Calculated properties

| Crystal | Symmetry | Case | Method | Result |
|---|---|---|---|---|
| Sc2AlGaN4 | Pm | 1 + 1 superlattice | r2SCAN meta-GGA | average electron effective mass 0.35 m0 |
| orthorhombic K<sub>2</sub>Se<sub>2</sub>S | Cmc2<sub>1</sub>, No. 36 | - | r2SCAN+rVV10 | cell volume per atom 29.2 A^3/atom |